First-principles data

GGA-PBE gives hexagonal FeBC (P6<sub>3</sub>mc, #186) (remark: another spin order may be lower) a total spin moment per formula unit of 2.66 μB.
r2SCAN+rVV10 predicts that BaTl8 (I4/mmm) has a total spin moment per formula unit of 0.00 μB.
r2SCAN+rVV10 gives rhombohedral Cs<sub>2</sub>Mn<sub>2</sub>O<sub>3</sub>N (R3, #146) a total spin moment per formula unit of 0.00 μB.
r2SCAN+U predicts that monoclinic Ru<sub>2</sub>VO<sub>4</sub>F<sub>2</sub> (Pc, #7) has a total spin moment per formula unit of 2.00 μB.
rev-vdW-DF2 gives trigonal V<sub>2</sub>Re<sub>2</sub>Se<sub>5</sub>Te<sub>3</sub> (P3m1, #156) (remark: doubtful; another spin order may be lower) a total spin moment per formula unit of 1.57 μB.
r²SCAN predicts that cubic intermetallic ScTaTcIr (F-43m, #216) has a total spin moment per formula unit of 0.00 μB.
EV93 gives monoclinic americium bromide (AmBr<sub>2</sub>) (P2<sub>1</sub>/c, #14) (remark: another spin order may be lower) a total spin moment per formula unit of 7.00 μB.
r²SCAN gives orthorhombic iron nickel boride (Fe<sub>2</sub>NiB<sub>2</sub>) (Cmmm, #65) a total spin moment per formula unit of 0.00 μB.
GGA-PBEsol predicts that tetragonal Fe2B (I4/mcm) has a total spin moment per formula unit of 3.37 μB.
GGA-PBEsol predicts that tetragonal Sr<sub>2</sub>SbVO<sub>6</sub> (P4/mmm, #123) (remark: another spin order may be lower) has a total spin moment per formula unit of 1.54 μB.
AM05 gives tetragonal intermetallic Ti<sub>3</sub>RuAg<sub>4</sub> (P4/mmm, #123) (remark: another spin order may be lower) a total spin moment per formula unit of 0.65 μB.
GGA-PBEsol gives monoclinic potassium sodium plutonium chloride (KNaPuCl<sub>6</sub>) (Cm, #8) (remark: another spin order may be lower) a total spin moment per formula unit of 4.00 μB.